{"compound": "SnMg8Ge3", "space_group": "Pm-3m, #221", "method": "revPBE", "mixing energy relative to Mg2Ge and Mg2Sn in the Fm-3m structure [meV per atom]": 12.14}